First-principles data

CeUO4 (R-3m)
functional: r2SCAN+U
electron effective mass: 3.00 m0

KAgY2Br8 (P2/m)
functional: r2SCAN+rVV10
electron effective mass: 1.60 m0

LiKTe (P63/mmc)
functional: LDA
electron effective mass: 0.24 m0

RuCaO3 (Cmcm)
functional: r²SCAN
electron effective mass: 1.30 m0

CsRbLiSb (P21/m)
functional: r²SCAN
electron effective mass: 0.21 m0

C7H8O2S2 (P21/c)
functional: r2SCAN+rVV10
electron effective mass: 4.00 m0

InSbS2 (R3m)
functional: HSE06
electron effective mass: 0.29 m0

HfTaAs3O12 (R3c)
functional: r²SCAN
electron effective mass: 1.90 m0

RbBrI6 (R-3m)
functional: HLE16
electron effective mass: 0.35 m0

β-SnS, -2% biaxial strain in the (010) plane
functional: HSE06
electron effective mass: 0.26 m0
measured: unstrained SnS (Pnma): electron mass 0.45 m_e (density-of-states, approximate)

LiMn2P2O8 (P21)
functional: r2SCAN+U
electron effective mass: 3.60 m0

MnBe4Se5 (I-4)
functional: r²SCAN
electron effective mass: 1.00 m0